DFT results

Task: estimate the r²SCAN result for copper hopping between interstitial positions in magnesium oxide (MgO) (No. 225) (rock-salt, q=+1).
Answer: migration barrier for 3D percolation 0.19 eV

Q: What does RPA+ on r2SCAN's orbitals give for nitrogen vacancy (V_N) diffusion in gallium nitride (GaN) (wurtzite, q=+3) (remark: not checked against measurements)?
A: The migration energy for a single jump over the second-shortest distance (3.18 Å) is 2.50 eV.

Q: What does HSE give for vacancy-assisted diffusion of substitutional fluorine on oxygen sites in aluminum oxide (Al2O3) (corundum, q=+1) (remark: At the highest saddle the closed shell isn't the lowest electronic state; this method missed its lab check)?
A: The migration energy Em for 3D transport is 4.79 eV.

Q: What does r²SCAN give for bromine hopping between interstitial positions in indium oxide (In2O3) (No. 206) (bixbyite, q=+1)?
A: The migration barrier for 3D percolation is 1.11 eV.

Q: What does r2SCAN on a learned potential's paths give for zinc vacancy (V_Zn) diffusion in barium zinc oxide (Ba2ZnO3) (No. 15) (ion charge: 2, path: the easiest)?
A: The diffusion barrier is 3.38 eV.

Q: What does HSE give for titanium hopping between interstitial positions in yttrium fluoride (YF3) (No. 62) (orthorhombic, q=+4)?
A: The migration barrier along [0 1 0] is 1.40 eV.

Task: estimate the HSE result for vacancy-assisted diffusion of substitutional beryllium on zinc sites in zinc telluride (ZnTe) (No. 216) (zinc-blende, q=-2).
Answer: migration barrier for 3D percolation 1.67 eV and energy of the highest saddle point for an impurity jump 1.67 eV

Task: estimate the HSE result for copper hopping between interstitial positions in hafnium oxide (HfO2) (monoclinic, q=+1) (remark: this method missed its lab check).
Answer: Em in the (1 0 0) plane 1.90 eV